First-principles data

Ba2SmInTe5 (Cmc21, #36), on the r2SCAN+rVV10 structure by PBE0 (remark: 4f levels left out) -> calculated band gap 1.97 eV
Ba5OSe4 (I4, #79), free holes by HSE06 + spin-orbit coupling -> Seebeck coefficient at 900 K (doping 1e+18 per cm³) 730 μV/K, Seebeck coefficient at 900 K (doping 1e+19 per cm³) 532 μV/K, Seebeck coefficient at 900 K (doping 1e+20 per cm³) 337 μV/K, Seebeck coefficient at 900 K (doping 1e+21 per cm³) 157 μV/K
ZnSb2 (P21/c) by r2SCAN+rVV10 -> electron effective mass 0.20 electron masses
LiMnNp2O8 (Cmmm, #65) by r²SCAN -> electron mass (along b) 1.5 m_e, electron mass (along a) 20 m_e
Sr3Ni4As4 (Immm) by r²SCAN -> bulk modulus 80 GPa
antiperovskite Co3InN, (111) facet by r²SCAN -> work function 4.74 eV
LaNiSn2 (Cmcm, #63) by r²SCAN -> calculated band gap 0.00 eV
TiV2O7 (C2/c, #15) by r2SCAN+U -> calculated least direct gap 2.71 eV